First-principles data

## Ti5TaCo6 (Cmmm), (010) surface, 12.5 Å film
PBEsol+DMFT results
Sommerfeld constant: 57.14 mJ/(mol K²)